Calculated properties

DFT-HSE06 gives an oxygen vacancy adjacent to a nitrogen substitutional on oxygen (V_O–N_O) in anatase titania (remark: N_O–v_O(+1) is lower with its parts further apart; a level of N_O–v_O may be missing; shallow levels aren't counted) a lowest stable charge of 1 e. DFT-HSE06 gives an arsenic vacancy adjacent to a boron substitutional on gallium (V_As–B_Ga) in gallium(III) arsenide (GaAs) (remark: the host may rearrange around B_Ga–v_As(-1); B_Ga–v_As can rearrange into a lower defect; shallow levels aren't counted) a lowest stable charge of -1 e. DFT-HSE06 predicts that O on As's site next to Te on As's site in zinc-blende AlAs in F-43m (remark: the host may rearrange around O_As–Te_As(0); shallow levels aren't counted) has a lowest stable charge of 0 e.